Calculated properties

- InNaF4 (space group P31): r2SCAN + spin-orbit coupling valence-band spin splitting 0.00 meV, conduction-band spin splitting 0.00 meV
- alpha-NaFeO2-type SrHfN2 (space group R-3m): r2SCAN + spin-orbit coupling valence-band spin splitting 0.00 meV, k-linear spin-splitting coefficient of the valence band 0.00 eV Å, conduction-band spin splitting 0.00 meV, spin-splitting coefficient αCB 0.00 eV Å
- Pa2CdCeO8 (space group I-4m2): r2SCAN + spin-orbit coupling valence-band spin splitting 0.00 meV, conduction-band spin splitting 0.00 meV
- AlZnAg2F7 weberite: r2SCAN + spin-orbit coupling valence-band spin splitting 0.00 meV, k-linear spin-splitting coefficient of the valence band 0.00 eV Å, conduction-band spin splitting 0.00 meV, spin-splitting coefficient αCB 0.00 eV Å